At the Boltzmann equation in PET-MAD, on a structure that the potential relaxed and DFT didn't level, WTe3O12 (space group P-1) (temperature: 300, grain: 20) shows an average phonon thermal conductivity at 300 K from Boltzmann transport with an ML potential of 31.17 W/m-K, a largest eigenvalue of the κ_l tensor at 300 K (MLIP + BTE) of 35.70 W/m-K, a lattice thermal conductivity along the least conductive direction at 300 K (BTE, machine-learned potential) of 28.35 W/m-K, an anisotropy factor κ_lat(max)/κ_lat(min) at T = 300 K from the BTE with MLIP force constants of 1.26, an orientation-averaged phonon thermal conductivity at 300 K excluding phonon-isotope scattering (BTE with MLIP force constants) of 31.79 W/m-K and an average fractional linewidth Γ/ω at T = 300 K from the phonon BTE with an ML potential of 1.03 %.
According to Boltzmann equation in PET-OMat, on a structure that the potential relaxed and DFT didn't, rhombohedral NiGeO₃ (space group R-3) (temperature: 300) has an average phonon thermal conductivity at 300 K from Boltzmann transport with an ML potential of 12.46 W/m-K, a largest eigenvalue of the κ_l tensor at 300 K (MLIP + BTE) of 13.27 W/m-K, a lattice thermal conductivity along the least conductive direction at 300 K (BTE, machine-learned potential) of 10.83 W/m-K, an anisotropy factor κ_lat(max)/κ_lat(min) at T = 300 K from the BTE with MLIP force constants of 1.23, an orientation-averaged phonon thermal conductivity at 300 K excluding phonon-isotope scattering (BTE with MLIP force constants) of 12.68 W/m-K and an average fractional linewidth Γ/ω at T = 300 K from the phonon BTE with an ML potential of 1.77 %.
At the Boltzmann equation in PET-MAD, on a structure that the potential relaxed and DFT didn't level, tetragonal CdSiSb₂ (space group I-42d) (temperature: 300) shows an average phonon thermal conductivity at 300 K from Boltzmann transport with an ML potential of 7.87 W/m-K, a largest eigenvalue of the κ_l tensor at 300 K (MLIP + BTE) of 8.07 W/m-K, a lattice thermal conductivity along the least conductive direction at 300 K (BTE, machine-learned potential) of 7.48 W/m-K, an anisotropy factor κ_lat(max)/κ_lat(min) at T = 300 K from the BTE with MLIP force constants of 1.08, an orientation-averaged phonon thermal conductivity at 300 K excluding phonon-isotope scattering (BTE with MLIP force constants) of 8.02 W/m-K and an average fractional linewidth Γ/ω at T = 300 K from the phonon BTE with an ML potential of 0.70 %.
At the Boltzmann equation in PET-MAD, on a structure that the potential relaxed and DFT didn't level, orthorhombic Ba₁₁SnSiAs₈ (space group Iba2) (temperature: 300) shows an average phonon thermal conductivity at 300 K from Boltzmann transport with an ML potential of 0.33 W/m-K, a largest eigenvalue of the κ_l tensor at 300 K (MLIP + BTE) of 0.35 W/m-K, a lattice thermal conductivity along the least conductive direction at 300 K (BTE, machine-learned potential) of 0.31 W/m-K, an anisotropy factor κ_lat(max)/κ_lat(min) at T = 300 K from the BTE with MLIP force constants of 1.13, an orientation-averaged phonon thermal conductivity at 300 K excluding phonon-isotope scattering (BTE with MLIP force constants) of 0.33 W/m-K and an average fractional linewidth Γ/ω at T = 300 K from the phonon BTE with an ML potential of 5.01 %.
At the Boltzmann equation in PET-MAD, on a structure that the potential relaxed and DFT didn't level, orthorhombic CsKHfTaON₃ (space group Pbca) (temperature: 300) shows an average phonon thermal conductivity at 300 K from Boltzmann transport with an ML potential of 1.19 W/m-K, a largest eigenvalue of the κ_l tensor at 300 K (MLIP + BTE) of 1.25 W/m-K, a lattice thermal conductivity along the least conductive direction at 300 K (BTE, machine-learned potential) of 1.14 W/m-K, an anisotropy factor κ_lat(max)/κ_lat(min) at T = 300 K from the BTE with MLIP force constants of 1.09, an orientation-averaged phonon thermal conductivity at 300 K excluding phonon-isotope scattering (BTE with MLIP force constants) of 1.19 W/m-K and an average fractional linewidth Γ/ω at T = 300 K from the phonon BTE with an ML potential of 4.19 %.
At the Boltzmann equation in PET-MAD, on a structure that the potential relaxed and DFT didn't level, trigonal BaMgPt₂O₆ (space group P-31m) (temperature: 300) shows an average phonon thermal conductivity at 300 K from Boltzmann transport with an ML potential of 6.74 W/m-K, a largest eigenvalue of the κ_l tensor at 300 K (MLIP + BTE) of 9.27 W/m-K, a lattice thermal conductivity along the least conductive direction at 300 K (BTE, machine-learned potential) of 1.70 W/m-K, an anisotropy factor κ_lat(max)/κ_lat(min) at T = 300 K from the BTE with MLIP force constants of 5.46, an orientation-averaged phonon thermal conductivity at 300 K excluding phonon-isotope scattering (BTE with MLIP force constants) of 6.93 W/m-K and an average fractional linewidth Γ/ω at T = 300 K from the phonon BTE with an ML potential of 1.54 %.
According to Boltzmann equation in PET-MAD, on a structure that the potential relaxed and DFT didn't, monoclinic KInSb₄ (space group C2) (temperature: 300) has an average phonon thermal conductivity at 300 K from Boltzmann transport with an ML potential of 0.66 W/m-K, a largest eigenvalue of the κ_l tensor at 300 K (MLIP + BTE) of 1.06 W/m-K, a lattice thermal conductivity along the least conductive direction at 300 K (BTE, machine-learned potential) of 0.30 W/m-K, an anisotropy factor κ_lat(max)/κ_lat(min) at T = 300 K from the BTE with MLIP force constants of 3.50, an orientation-averaged phonon thermal conductivity at 300 K excluding phonon-isotope scattering (BTE with MLIP force constants) of 0.66 W/m-K and an average fractional linewidth Γ/ω at T = 300 K from the phonon BTE with an ML potential of 3.30 %.